Calculated properties

r2SCAN run on Ba2Mn2OSe2F2(101) slab (I4/mmm, No. 139), top layer Ba, then F, from the bulk band edges finished: surface ionization energy = 2.52 eV
LDA run on cadmium metastannate(010) slab (P2_1/m, No. 11), 8.1 Å thick film finished: surface ionization energy = 5.88 eV
r2SCAN run on Bi6ZnO8(SO4)2(20-1) slab (C2, No. 5), top layer Bi, then Bi and O, from the bulk band edges finished: surface ionization energy = 4.55 eV
r2SCAN run on Sc2BC2F(110) slab (Pnma, No. 62) finished: surface ionization energy = 3.88 eV